Simulation summary

Crystal & Method & Remark & Result & experiment \\
\hline
lead sulfide (110) [Fm-3m]/indium vanadate (001) [Cmcm] heterostructure & r2SCAN+rVV10 with HSE06 band edges & - & valence band step from the substrate to the film 3.39 eV & - \\
copper aluminum ditelluride (001) [I-42d]/cadmium selenide (100) [F-43m] heterostructure, fit 2 & r2SCAN+rVV10 with HSE06 band edges & not checked against measurements & valence band step from the substrate to the film 0.99 eV; conduction band step from the substrate to the film 1.71 eV & - \\
Y$_6$WO$_{12}$(10-11) [R-3]/yttrium orthosilicate (20-1) [C2/c] heterostructure & r2SCAN+rVV10 with HSE06 band edges & - & valence band step from the substrate to the film 0.266 eV; conduction band step from the substrate to the film -1.88 eV & - \\
potassium chloride (110) [Fm-3m]/niobium pentoxide (100) [C2/c] heterostructure & r2SCAN+rVV10 with HSE06 band edges & - & valence band step from the substrate to the film 0.04 eV; conduction band step from the substrate to the film 2.52 eV & - \\
hafnium oxide (10-1) [P2$_1$/c]/ditellurium pentoxide (001) [P2$_1$] heterostructure & r2SCAN+rVV10 with HSE06 band edges & - & valence band step from the substrate to the film 0.03 eV; conduction band step from the substrate to the film 2.36 eV & - \\
P63mc AlN(10-10) on Ia-3 AgSbF6(100) & r2SCAN+rVV10 with HSE06 band edges & - & valence band step from the substrate to the film 2.04 eV; conduction band step from the substrate to the film 4.34 eV & - \\
calcium titanate (100) [Pnma]/gadolinium aluminate (001) [Pnma] heterostructure & r2SCAN+rVV10 with HSE06 band edges & 4f levels left out & valence band step from the substrate to the film -0.215 eV; conduction band step from the substrate to the film -3.13 eV & - \\
copper indium diselenide (110) [I-42d]/silver indium sulfide (110) [I-42d] heterostructure, fit 2 & hybrid DFT (HSE06) & not checked against measurements & valence band step from the substrate to the film 0.72 eV; conduction band step from the substrate to the film 0.00 eV & - \\
cadmium selenide (10-10) [P6$_3$mc]/cesium auride (110) [Pm-3m] heterostructure & r2SCAN+rVV10 with HSE06 band edges & - & valence band step from the substrate to the film -0.40 eV; conduction band step from the substrate to the film -0.02 eV & - \\
gallium arsenide (111)B [F-43m]/aluminum arsenide (111)A [F-43m] heterostructure, fit 3 & r2SCAN+rVV10 with dielectric-dependent hybrid r2SCAN band edges & not checked against measurements & valence band step from the substrate to the film 0.71 eV & the interface of GaAs with AlAs: valence band offset = 0.55 eV (in size) \\
Ga$_2$AsP(100) [P-4m2] [zincblende (110)]/molybdenum trioxide (100) [Pnma] heterostructure & r2SCAN+rVV10 with HSE06 band edges & - & valence band step from the substrate to the film 2.94 eV; conduction band step from the substrate to the film 1.50 eV & - \\
thallium fluoroberyllate (100) [Pnma]/magnesium aluminate (111) [Fd-3m] heterostructure & r2SCAN+rVV10 with HSE06 band edges & - & valence band step from the substrate to the film -0.64 eV; conduction band step from the substrate to the film -2.85 eV & - \\
gallium phosphide (100) [F-43m]/Ba$_3$P$_4$(110) [Fdd2] heterostructure & r2SCAN+rVV10 with HSE06 band edges & - & valence band step from the substrate to the film -0.0917 eV; conduction band step from the substrate to the film 1.05 eV & - \\
P4/nmm BiOCl(001) on R-3m CdCN2(11-20), fit 3 & r2SCAN+rVV10 with HSE06 band edges & - & valence band step from the substrate to the film -2.97 eV; conduction band step from the substrate to the film -3.21 eV & - \\
beryllium oxide (11-20) [P6$_3$mc]/arsenic pentoxide (110) [P2$_1$2$_1$2$_1$] heterostructure & r2SCAN+rVV10 with HSE06 band edges & - & valence band step from the substrate to the film -0.102 eV; conduction band step from the substrate to the film 5.70 eV & - \\
F-43m GaSb(110) on I-42d CuInTe2(110) & r2SCAN+rVV10 & - & valence band step from the substrate to the film 0.13 eV & - \\